Simulation summary

With Boltzmann equation in PET-OMat, on a structure that the potential relaxed and DFT didn't, we obtain for RbBa3Ce3PaAs8 in R-3m (temperature: 300) a relative coherence contribution to the lattice thermal conductivity at 300 K (BTE, machine-learned potential) of 4.86 %, a relative weight of the four-phonon channel in the scattering of phonons that carry heat, from MLIP-based Boltzmann transport at 300 K of 7.6 %, a phonon mean-free-path at a normalised accumulated thermal conductivity of 0.5 at 300 K (Peierls–Boltzmann equation, ML interatomic potential) of 31.1 nm, an a-axis lattice thermal conductivity at 300 K (BTE, machine-learned potential) of 3.21 W/(m·K), a κph,b (300 K, MLIP + BTE) of 3.21 W/(m·K) and a c-axis lattice thermal conductivity at 300 K from the Boltzmann transport equation with a machine-learned potential of 4.41 W/(m·K).

Calculations on indium(III) bromide in Pnna (temperature: 300) with Boltzmann equation in PET-MAD, on a structure that the potential relaxed and DFT didn't yield a relative coherence contribution to the lattice thermal conductivity at 300 K (BTE, machine-learned potential) of 15.32 %, a relative weight of the four-phonon channel in the scattering of phonons that carry heat, from MLIP-based Boltzmann transport at 300 K of 11.9 %, a phonon mean-free-path at a normalised accumulated thermal conductivity of 0.5 at 300 K (Peierls–Boltzmann equation, ML interatomic potential) of 16.8 nm, an a-axis lattice thermal conductivity at 300 K (BTE, machine-learned potential) of 1.10 W/(m·K), a κph,b (300 K, MLIP + BTE) of 0.73 W/(m·K) and a c-axis lattice thermal conductivity at 300 K from the Boltzmann transport equation with a machine-learned potential of 0.98 W/(m·K).